Simulation summary

VCrNi10 [C2/m, monoclinic] by r2SCAN (remark: doubtful) => energy of mixing from CrNi5 and VNi5 in the Cmmm structure -1.344 meV/atom, Poisson's ratio (Hill average) 0.284, longitudinal speed of sound in a polycrystal 6.243 km/s, transverse speed of sound in a polycrystal 3.431 km/s, elastic Debye temperature 514.9 K